[r²SCAN] BeRbAs (P4/nmm, No. 129): unit cell volume (6 atoms) = 141.8 Å³
[SevenNet-0 (machine-learned potential)] zirconia (P4_2/nmc, No. 137): unit cell volume = 70.50 Å³, number of atoms in the cell = 6
[LDA] PbInI2Br (Cm, No. 8): unit-cell volume = 730.6 Å³, number of atoms in the cell = 20
[BLYP] Al2PtCo (P4/mmm, No. 123): cell volume V (Z = 1) = 55.72 Å³
[r²SCAN] CuAg2AsSe4 (I-4, No. 82): volume of the unit cell = 389.4 Å³, number of atoms in the cell = 16
[LDA] C15 Ru2La (Fd-3m, No. 227): cell volume (Z = 8) = 429.1 Å³, volume per atom = 17.88 Å³
[HSEsol] Cd4ZnS3Se2 (R3m): cell volume (hexagonal axes) = 743.0 Å³, number of formula units Z = 3
[r2SCAN+SOC] Nb2Ta (Cmmm, No. 65): unit cell volume (12 atoms) = 216.3 Å³, volume per atom = 18.03 Å³